Ca<sub>2</sub>NiRh<sub>3</sub>Sb<sub>4</sub> (P-4m2), 121Sb Mössbauer spectrum by r²SCAN -> average Mössbauer isomer shift (IS) referenced to InSb 1.69 mm/s
LuSi<sub>2</sub>TaO<sub>8</sub> (I-4) by r2SCAN-L (remark: doubtful) -> electron band mass 5.38 m_0